Simulation summary

Task: estimate the TM result for Nb3HfCN3 in Amm2, orthorhombic (remark: doubtful: it includes the strain energy of another functional's geometry).
Answer: formation energy -1.23 eV/atom

Q: What does r²SCAN+rVV10 with HSE06 band edges give for Al_Mg in Sn2HgMgAs4 in I-4, tetragonal (optimal growth conditions for forming the defect) (remark: further charges may be stable)?
A: The formation energy with Fermi level in mid gap is -0.08 eV.

Task: estimate the r²SCAN+rVV10 result for GaLuBaO2Se2 in P21/c, monoclinic.
Answer: formation energy -2.31 eV/atom

Q: What does r2SCAN give for YSr2NaF8 in I-4m2, tetragonal?
A: The energy above hull is 21 meV/atom, the cohesive energy is 5.42 eV/atom and the density is 4.12 g/cm³.

Q: What does r2SCAN give for C49-TiSi2 (at 600 kelvin)?
A: The cubic forces at classical thermal displacements percent of harmonic is 20, the four phonon percent of heat carrying phonons scattering is 17 and the tunnelling percent of conductivity is 2.

Task: estimate the PET-MAD-S 1.6 (machine-learned potential) result for MgPb3S3Se in R3m, rhombohedral.
Answer: volume 25.0 Å³/atom

Q: What does r²SCAN with HSE06 band edges give for AlGaN2 (000-1) with a CuAl overlayer (remark: this method failed its lab check)?
A: The electron barrier is 2.24 eV and the hole barrier is 1.94 eV.

Task: estimate the HSE06 result for Cd2FeSbO6 in R3.
Answer: sizes of the largest moments within atomic spheres (Fe) 4.03 μB and sizes of the largest moments within atomic spheres (O) 0.11 μB

Task: estimate the r²SCAN+rVV10 result for ScAsO3 in P6322, hexagonal.
Answer: barrier to sliding 2.40 meV/Å² and barrier to sliding, at the harder gap if there are two 2.40 meV/Å²

Q: What does r2SCAN give for Zr2FeCo in P4/mmm?
A: The volume is 16.4 Å³/atom.

Q: What does r²SCAN+rVV10 give for C4H8N6 in P21/c?
A: The hole mass (along b) is 2.9 m_e, the hole mass (at 2° from the normal to the bc plane) is 12 m_e and the hole mass (at 2° from c) is 22 m_e.

Task: estimate the HSE06 result for ZrInCuS3 in Cmcm, orthorhombic.
Answer: calculated band gap 1.14 eV

Q: What does r²SCAN+U give for PtMgCuO4 in Imma, orthorhombic?
A: The quadrupole coupling size (Mg) is 4.13 MHz and the highest NQR line (Mg) is 1.23 MHz.

Q: What does r²SCAN+U give for Mo3SrBa4O12 in Immm, orthorhombic?
A: The quadrupole coupling size (Sr) is 34.1 MHz and the highest NQR line (Sr) is 5.56 MHz.

Q: What does r2SCAN give for Pd4ZrMg3 in P4/mmm, tetragonal?
A: The field gradient Vzz (Zr) is -4.19 ×10²¹ V/m², the field gradient's asymmetry (Zr) is 0.00, the quadrupole coupling size (Zr) is 17.8 MHz and the highest NQR line (Zr) is 5.35 MHz.

Q: What does r2SCAN give for ZrSrN2 in I-42d, tetragonal?
A: The distance to the next valence band is 0.00 eV.